At the r2SCAN level, alpha-Zr [P63/mmc] shows a cell volume (2 atoms) of 47.00 Å³.
According to r2SCAN, trigonal SrMg2(PO4)2 [P-3] has a cell volume (Z = 1) of 186.2 Å³ and a volume per atom of 14.32 Å³.
According to PBE, cubic intermetallic AgSn2 [Fm-3m] has a cell volume (Z = 4) of 320.7 Å³ and a volume per atom of 26.72 Å³.
According to rigid-ion Morse (force field), B3 ZnO has a cell volume (Z = 4) of 93.24 Å³.
According to rigid-ion Morse (force field), orthorhombic barium strontium tin oxide Ba2SrSn3O9 [Cmmm] has a cell volume (Z = 2) of 415.5 Å³.
According to HSE06, rhombohedral platinum nickel selenide PtNi3Se6 [R3] has a cell volume (hexagonal axes, 30 atoms) of 536.7 Å³ and a volume per atom of 17.89 Å³.
At the r2SCAN level, Sc2ZnGeO6 [R3] shows a cell volume (hexagonal axes) of 323.5 Å³ and a number of atoms in the cell of 30.
At the LDA level, Hg6PAs3 [R-3m] shows a cell volume (hexagonal axes) of 748.5 Å³, a number of atoms in the cell of 30 and a volume per atom of 24.95 Å³.
At the MACE-MPA-0 (machine-learned potential) level, monoclinic La3AsOS2 [C2/m] shows a cell volume (28 atoms) of 713.3 Å³.
According to r2SCAN, hexagonal samarium iron cobalt boride SmFeCo3B [P6/mmm] has a cell volume (12 atoms) of 154.0 Å³ and a volume per atom of 12.83 Å³.
At the r²SCAN+rVV10 level, ZnGeO3 [R32] shows a cell volume (hexagonal axes, 30 atoms) of 290.8 Å³.
According to PBEsol, InCoAu2Sn2 [Immm] has a cell volume (12 atoms) of 230.9 Å³.
According to HSE06, tetragonal barium zirconium titanium oxide Ba2ZrTiO6 [P4mm] has a cell volume of 138.3 Å³ and a number of formula units Z of 1.
According to SevenNet-0 (machine-learned potential), monoclinic Pb6Sn2Te3SSe4 [Cm] has a cell volume of 996.5 Å³ and a number of formula units Z of 2.
At the r2SCAN level, rhombohedral ScZrPSe [R3m] shows a cell volume (hexagonal axes) of 236.5 Å³ and a number of formula units Z of 3.
According to PBEsol, orthorhombic lutetium niobium oxide Lu3NbO7 [Cmcm] has a cell volume of 543.6 Å³, a number of formula units Z of 4 and a volume per atom of 12.35 Å³.
At the r2SCAN level, BaYbNi2P2 [P-3m1] shows a cell volume (Z = 1) of 115.2 Å³.
According to r²SCAN+rVV10, CrF6 [R-3] has a cell volume (hexagonal axes, Z = 3) of 252.6 Å³ and a volume per atom of 12.03 Å³.
According to r2SCAN, cubic intermetallic Cu2Sn [Fd-3m] has a cell volume (Z = 8) of 367.6 Å³.
At the r2SCAN level, orthorhombic strontium gallium nitride Sr3Ga2N4 [Pnna] shows a cell volume of 581.4 Å³ and a number of atoms in the cell of 36.
According to MACE-MPA-0 (machine-learned potential), hexagonal scandium aluminum nitride ScAlN2 [P-6m2] has a cell volume of 46.89 Å³ and a number of atoms in the cell of 4.
At the PBE level, rhombohedral Cd8Se4TeS3 [R3m] shows a cell volume (hexagonal axes) of 1395 Å³ and a number of formula units Z of 3.
At the PBEsol level, trigonal lanthanum bismuth oxide LaBiO3 [P-3m1] shows a cell volume of 155.5 Å³ and a number of atoms in the cell of 10.
At the r²SCAN+U+rVV10 level, tetragonal MoOBr3 [P42nm] shows a cell volume (20 atoms) of 508.8 Å³.
According to PBEsol, orthorhombic gallium aluminum arsenide GaAl2As3 [Imm2] has a cell volume (Z = 2) of 275.9 Å³.
At the r²SCAN+U level, triclinic strontium iron chromium oxide Sr2FeCrO6 [P1] shows a cell volume (Z = 1) of 115.4 Å³.
According to r2SCAN, cubic lithium nickel zinc antimonide Li2NiZnSb2 [F-43m] has a cell volume (Z = 16) of 1767 Å³.
According to r²SCAN+rVV10, antiperovskite Ti3TlN has a cell volume (5 atoms) of 73.75 Å³.
According to PBEsol, orthorhombic hafnium zirconium nitride HfZr3N4 [Cmmm] has a cell volume (16 atoms) of 187.1 Å³.
At the PBE level, monoclinic Si4GeC3 [Pm] shows a cell volume (8 atoms) of 106.3 Å³.
According to r2SCAN, tetragonal strontium indium germanide SrIn2Ge [P4/mmm] has a cell volume (4 atoms) of 104.3 Å³.
According to r²SCAN+rVV10, tetragonal sodium zinc gallium telluride NaZn2GaTe4 [I-42m] has a cell volume (16 atoms) of 491.2 Å³ and a volume per atom of 30.70 Å³.